Simulation summary

| crystal | symmetry | functional | result |
|---|---|---|---|
| CaIrCoSi2 | I-4m2 | optPBE-vdW | cell volume V (Z = 2) 162.2 Å³; volume per atom 16.22 Å³ |
| In7Sb2 | P-31m | HSE06 hybrid DFT | cell volume V (Z = 1) 243.2 Å³; volume per atom 27.02 Å³ |
| orthorhombic MgZrTa | No. 67 | EAM (force field) | cell volume V 249.0 Å³; number of atoms in the cell 12 |
| hexagonal UPt2Sn | No. 194 | MACE-MPA-0 (machine-learned potential) | cell volume V 178.0 Å³; number of atoms in the cell 8 |